| compound | symmetry | system | method | result |
|---|---|---|---|---|
| PbTi2O6 | C2/m | at 600 K | r²SCAN | phonon thermal conductivity along the a axis 2.7 W m-1 K-1; lattice thermal conductivity κ_l in the b direction 4.2 W m-1 K-1; lattice thermal conductivity κ_l in the c direction 2.8 W m-1 K-1 |
| thallium thulium telluride (TlTmTe2) | R-3m | at T = 300 K | r2SCAN+rVV10 | κ_L 1.3 W m-1 K-1; isotope-pure lattice thermal conductivity (LTC) 1.3 W m-1 K-1; lattice thermal conductivity including grain-boundary scattering (100 nm grains) 1.0 W m-1 K-1; thermal diffusivity of the lattice 1.1 mm²/s; constant-volume volumetric heat capacity ρc_v 1.23 MJ/(m³ K); anharmonic phonon line width in % of frequency (heat-capacity-weighted average) 3.0 |
| calcium aluminum phosphide (Ca3Al2P4) | C2/c | at T = 300 K | r²SCAN | κ_L 2.6 W m-1 K-1; isotope-pure lattice thermal conductivity (LTC) 2.6 W m-1 K-1; lattice thermal conductivity including grain-boundary scattering (100 nm grains) 1.9 W m-1 K-1; thermal diffusivity of the lattice 1.6 mm²/s; constant-volume volumetric heat capacity ρc_v 1.65 MJ/(m³ K); anharmonic phonon line width in % of frequency (heat-capacity-weighted average) 1.9 |
| InAg2BSe4 | I-4 | at T = 300 K | r²SCAN | phonon thermal conductivity along the a axis 0.57 W m-1 K-1; lattice thermal conductivity κ_l in the b direction 0.57 W m-1 K-1; lattice thermal conductivity κ_l in the c direction 0.44 W m-1 K-1 |